First-principles data

Al4 Au4 Mg3 in Immm, No. 71
functional: r2SCAN meta-GGA
average Bader charge of Mg: 1.60 e
average Bader charge of Au: -2.93 e
average Bader charge of Al: 1.74 e

NaFeTiTe3 in P-1
functional: r2SCAN meta-GGA
E_above_hull: 14 meV per atom
cohesion energy: 3.58 eV per atom
volumetric mass density: 5.34 g cm⁻³
formation energy with SOC: -0.698 eV per atom

Li2PbSnSeS3 in Cm
functional: r2SCAN meta-GGA
E_above_hull: 34 meV per atom
cohesion energy: 3.50 eV per atom
volumetric mass density: 4.56 g cm⁻³
formation energy with SOC: -0.892 eV per atom

Cs2NaMoBr6 in Fm-3m
functional: r2SCAN+U+rVV10
E_above_hull: 0.0 meV per atom
volumetric mass density: 4.39 g cm⁻³

Cu6 La4 Mn1 S10 in P-1, No. 2
functional: vdW-DF3-opt2
lattice parameter a: 6.511 Å
unit-cell parameter b: 7.289 Å
c: 8.785 Å
angle between the b and c axes: 83.35 degrees
unit cell parameter beta: 74.33 degrees
lattice angle γ: 89.87 degrees

Al1 Fe1 Sc2 in P4/mmm, No. 123
functional: r2SCAN meta-GGA
shortest Sc–Fe bond length: 2.77 Å
shortest Sc–Al bond length: 2.97 Å

Ca1 Mn1 Sb2 in P4/nmm, No. 129, (100)-oriented surface, 6.4 Å film
functional: mBEEF
remark: not the ground state
net magnetic moment μ: 0.7 μB/atom

B3 Rh7 Zn5 in Pmma, No. 51
functional: r2SCAN meta-GGA
modulus of rigidity: 85.2 GPa
Young's modulus (Y): 225 GPa
Poisson's ratio ν: 0.32
volumetric mass density: 9.85 g cm⁻³
inverse volume compressibility: 207 GPa
universal elastic anisotropy index: 0.15